Calculated properties

Mg30ZnVO32 in P4/mmm / hybrid DFT (HSE06) / calculated E$_{gap}$ 3.16 eV